According to r2SCAN, Cr2NpSi2 in #139 has an energy above the convex hull of 0.0 meV per atom, a cohesive energy Ec of 4.54 eV/atom, a density of 7.77 g/cm³ and a formation energy with SOC of -0.412 eV/atom.